Calculated properties

According to r²SCAN, CaAlTaO$_{5}$ [P2$_{1}$/c, monoclinic] has an energy separation ΔE to the next valence band of 0.00 eV.

According to r2SCAN+rVV10, Bi$_{2}$Sn$_{2}$Te$_{2}$S$_{3}$ [P$\bar{3}$m1, trigonal] has an energy separation ΔE to the next valence band of 0.79 eV.

According to r²SCAN, Ba$_{3}$PbCl$_{4}$F$_{4}$ [P4mm, tetragonal] has an energy separation ΔE to the next valence band of 0.23 eV.

At the r²SCAN level, AuV3O9 [C2/c] shows an energy separation ΔE to the next valence band of 0.05 eV.